We ran r2SCAN+rVV10 on Li₂VF₆ (lithium vanadium fluoride) in P3̄1m and found that its calculated minimum direct band gap is 0.77 eV.

We ran r2SCAN on Li2Si(CN2)3 in P63/mcm and found that its calculated minimum direct band gap is 1.76 eV.

When Sr2NF in R-3m is calculated with HSE06, the calculated minimum direct band gap is 2.77 eV.

We ran HSE06 on NiTa₂Se₂S₃ in Cmcm and found that its calculated minimum direct band gap is 0.34 eV.